r²SCAN predicts that Ta2RhPt6 in C2/m has a principal EFG component V_zz at the Ta site of -5.00 ×10²¹ V/m², a Ta quadrupolar coupling constant C_Q (absolute value) of 383 MHz, a highest ν_NQR(Ta) of 76.2 MHz, a principal EFG component V_zz at the Rh site of -7.22 ×10²¹ V/m² and a (V_xx − V_yy)/V_zz at the Rh site of 0.26.
r2SCAN+rVV10 predicts that TiSn2Se6 in C2/m has a lattice constant a of 13.88 Å, a length of lattice vector b of 3.741 Å, a unit-cell edge length c of 9.078 Å, a mass per unit volume of 5.553 g/cm3, an average nearest-neighbor distance of 2.636 Å and a lattice angle β of the conventional cell of 105.7 degrees.
r²SCAN gives a statistically disordered mixed crystal of Sc0.5Ta0.5B2 in P6/mmm a volume per atom of 9.4 Å³/atom.
r²SCAN gives the 193Ir Mössbauer effect in Y3IrIn5 in P-62m an Ir isomer shift δ (vs. Ir metal) of 0.21 mm/s.